Simulation summary

GeBiGaSe4 [I-4m2] by optB88-vdW → unit cell volume 377.5 Å³, number of atoms in the cell 14
MoSSe [P3m1] by r2SCAN+rVV10 → unit cell volume 231.8 Å³, number of atoms in the cell 12
NaBiO2 [C2/c] by r2SCAN+rVV10 → unit cell volume 241.8 Å³, number of formula units Z 4, volume per atom 15.11 Å³
Al3NPAs [P3m1] by LDA → unit cell volume (6 atoms) 102.8 Å³
Ag3Cu3Bi2 [Pmm2] by vdW-DF-cx → unit cell volume 145.0 Å³, number of atoms in the cell 8
SrLa8Ir4 [C2/m] by r2SCAN → unit cell volume (26 atoms) 933.4 Å³, volume per atom 35.90 Å³
Zn2Si [P-3m1] by r2SCAN → unit cell volume 43.28 Å³, number of atoms in the cell 3
Sc2Rh5GeB2 [P4/mbm] by r2SCAN → unit cell volume 262.8 Å³, number of formula units Z 2
TiMoAs2 [Pmc21] by r2SCAN → unit cell volume 133.7 Å³, number of formula units Z 2
Mg8Hg3BeS12 [P1] by r2SCANh → unit cell volume 539.8 Å³, number of formula units Z 1
cadmium metastannate (CdSnO3) [R32] by SevenNet-l3i5+D3(BJ) (machine-learned potential) → unit cell volume (hexagonal axes, 30 atoms) 398.0 Å³
ZrSn2Se6 [C2/m] by HSE06+D3(BJ) → unit cell volume (18 atoms) 443.1 Å³, volume per atom 24.61 Å³
Y3AsN4 [R3m] by r2SCAN → unit cell volume (hexagonal axes) 343.9 Å³, number of formula units Z 3, volume per atom 14.33 Å³
KNaTlPO4 [I-4] by HSE06 → unit cell volume 260.2 Å³, number of atoms in the cell 16
CuAlI3Br [Cm] by LDA → unit cell volume 341.8 Å³, number of atoms in the cell 12, volume per atom 28.48 Å³
Li4GeO4 [P-421c] by r2SCAN → unit cell volume 165.6 Å³, number of formula units Z 2, volume per atom 9.200 Å³